Compound; Space group; Theory; VB1–VB2 splitting in the spin channel of the VBM [eV]
Na2LiUCl6; R3; r²SCAN+U; 0.00
NiHfF6; Fm-3m; r²SCAN+U; 0.00